LiTlO in Pmmn was studied in DFT-HSE06, where its volume of the conventional unit cell equals 103.3 Å³, its number of formula units Z equals 2 and its volume per atom equals 17.22 Å³.